{"formula": "Th2HgP2O2", "sg": "P42/nmc", "xc": "HSE06", "cell volume (14 atoms) [Å³]": 268.4}
{"formula": "KSrHgSb", "sg": "P-43m", "xc": "LDA", "cell volume V [Å³]": 482.8, "number of atoms in the cell": 16, "volume per atom [Å³]": 30.18}
{"formula": "LaPtO4", "sg": "P-1", "xc": "r²SCAN", "conventional cell volume (6 atoms) [Å³]": 86.41, "volume per atom [Å³]": 14.40}
{"formula": "Au2N2C2SO", "sg": "Pm", "xc": "r²SCAN+D3(BJ)", "cell volume V [Å³]": 139.5, "number of atoms in the cell": 8}
{"formula": "Al8V5O20(PO4)3", "sg": "P1", "xc": "r²SCAN+U", "cell volume V (Z = 1) [Å³]": 821.8}
{"formula": "BiSb3S4F4", "sg": "Pm", "xc": "rVV10", "cell volume V (Z = 1) [Å³]": 232.1, "volume per atom [Å³]": 19.34}
{"formula": "Rh8Pt", "sg": "I4/mmm", "xc": "SevenNet-0 (machine-learned potential)", "unit-cell volume [Å³]": 259.5, "number of formula units Z": 2}
{"formula": "Ca3Bi2", "sg": "Cmc21", "xc": "r²SCAN+rVV10", "cell volume [Å³]": 682.8, "number of atoms in the cell": 20}
{"formula": "half-Heusler LuNiSb", "sg": "F-43m", "xc": "r²SCAN", "unit-cell volume (Z = 4) [Å³]": 241.2}
{"formula": "PtHg3Se3Te", "sg": "P4/mmm", "xc": "RPBE", "cell volume V (8 atoms) [Å³]": 200.6, "volume per atom [Å³]": 25.08}
{"formula": "YScAl2Ge2", "sg": "Pm", "xc": "N12", "unit-cell volume (Z = 1) [Å³]": 110.8, "volume per atom [Å³]": 18.46}
{"formula": "LiMg2Pt", "sg": "Fm-3m", "xc": "GGA-PBEsol", "unit cell volume (16 atoms) [Å³]": 257.9}
{"formula": "Ca8Ni2Ag", "sg": "P-1", "xc": "r²SCAN", "unit cell volume (11 atoms) [Å³]": 347.1}
{"formula": "Ca3Ge2As4", "sg": "P21/c", "xc": "r²SCAN", "unit-cell volume (Z = 4) [Å³]": 886.0}
{"formula": "TaV2SiC4", "sg": "P3m1", "xc": "r²SCAN+SOC", "unit-cell volume [Å³]": 93.98, "number of atoms in the cell": 8, "volume per atom [Å³]": 11.75}
{"formula": "LiCe(BH4)3Cl", "sg": "I-43m", "xc": "r²SCAN", "volume of the conventional unit cell [Å³]": 1616, "number of formula units Z": 8}
{"formula": "cubic K3Sb", "xc": "r²SCAN", "unit-cell volume [Å³]": 605.3, "number of formula units Z": 4}
{"formula": "Hf2S", "sg": "P63/mmc", "xc": "PET-MAD-S 1.6 (machine-learned potential)", "unit cell volume (Z = 2) [Å³]": 116.5}
{"formula": "Li16Ta2P8O", "sg": "R-3", "xc": "MACE-MPA-0 (machine-learned potential)", "unit-cell volume (hexagonal axes) [Å³]": 1288, "number of formula units Z": 3}
{"formula": "In5Sb4As", "sg": "R3m", "xc": "SevenNet-l3i5 (machine-learned potential)", "volume of the unit cell (hexagonal axes) [Å³]": 1057, "number of formula units Z": 3}
{"formula": "Cu6PbWSe8", "sg": "F-43m", "xc": "r²SCAN", "unit-cell volume (64 atoms) [Å³]": 1471, "volume per atom [Å³]": 22.99}
{"formula": "In2GaAs2Sb", "sg": "P1", "xc": "GGA-PBEsol", "remark": "doubtful: it relaxed to a cell whose proportions differ from the given one's by over 8%", "unit cell volume (6 atoms) [Å³]": 169.3, "volume per atom [Å³]": 28.21}
{"formula": "La5Ge3", "sg": "P63/mcm", "xc": "HSEsol", "cell volume [Å³]": 476.2, "number of formula units Z": 2}
{"formula": "K4Ag2O", "sg": "I4/mmm", "xc": "r²SCAN", "volume of the conventional unit cell (14 atoms) [Å³]": 476.0, "volume per atom [Å³]": 34.00}
{"formula": "WFeP", "sg": "Pnma", "xc": "GGA-PBE", "unit cell volume (Z = 4) [Å³]": 145.8}
{"formula": "normal spinel Mg2SnO4", "xc": "rigid-ion Morse (force field)", "volume of the conventional unit cell [Å³]": 649.5, "number of atoms in the cell": 56}
{"formula": "MnAg3Se4", "sg": "I-42m", "xc": "MACE-MPA-0 (machine-learned potential)", "unit cell volume [Å³]": 419.9, "number of formula units Z": 2}
{"formula": "BaS2", "sg": "Immm", "xc": "GGA-PBEsol", "volume of the unit cell (Z = 2) [Å³]": 175.2, "volume per atom [Å³]": 29.20}
{"formula": "NaAgGa2Se4", "sg": "I-42m", "xc": "MACE-MPA-0 (machine-learned potential)", "unit cell volume [Å³]": 425.9, "number of formula units Z": 2}
{"formula": "spinel CdCr2Se4", "xc": "GGA-PBE", "cell volume V (56 atoms) [Å³]": 1280}
{"formula": "ZrGa2Al", "sg": "I4/mmm", "xc": "r²SCAN", "unit-cell volume [Å³]": 271.5, "number of atoms in the cell": 16}
{"formula": "NbWCN", "sg": "P3m1", "xc": "GGA-PBE", "cell volume [Å³]": 43.14, "number of formula units Z": 1}